crystal, space group, functional, hole mobility from full matrix elements [cm²/(V s)]
As4S5, P21/m, "full matrix elements in PBEsol, on HSE06's bands", 6